Task: estimate the r2SCAN + spin-orbit coupling result for holes in the valence band of cubic Zn4P6N12S (I-43m).
Answer: absolute Seebeck coefficient S(T = 600 K) at doping level N = 1e+18 cm⁻³ 809 uV/K, absolute Seebeck coefficient S(T = 600 K) at doping level N = 1e+19 cm⁻³ 611 uV/K, absolute Seebeck coefficient S(T = 600 K) at doping level N = 1e+20 cm⁻³ 412 uV/K and absolute Seebeck coefficient S(T = 600 K) at doping level N = 1e+21 cm⁻³ 216 uV/K